Task: estimate the r2SCAN meta-GGA result for WLaSr₃N₅ [P2₁/c].
Answer: signed distance to the hull of all other phases (positive above) 58 meV/atom and atomisation energy per atom 5.32 eV per atom